Computed values

| Formula | Symmetry | Functional | Result |
|---|---|---|---|
| SrAl2Sb2O7 | R32 | DFT (r2SCAN) | largest squared electromechanical coupling factor for thickness-shear vibration 1.3 %; max. e31,f (clamped film) 0.28 C m⁻²; highest figure of merit for piezoelectric energy harvesting 1.0 GPa |
| ordered Ga0.2Al0.8N | #4 | r2SCAN+rVV10 | G-modulus 128 GPa; Young's modulus of elasticity 319 GPa |
| Hf2TiPdN | P4/mmm | DFT (r2SCAN) | L* 75; CIELAB a* 0.00; b* (CIELAB color) -1; colour coordinate C* (CIELAB) 1 |
| RbLiCdS2 | #12 | r2SCAN+rVV10 | E_above_hull 27 meV/atom; energy of cohesion 3.20 eV/atom; crystallographic density Dx 3.50 g cm⁻³ |